Crystal, Symmetry, Method, Result
AuCaRbS2, Cmme, r²SCAN+SOC, unit cell volume 595.0 Å³; number of atoms in the cell 20
D03 Fe3Ga, Fm-3m, MACE-MPA-0 (machine-learned potential), unit cell volume (16 atoms) 196.9 Å³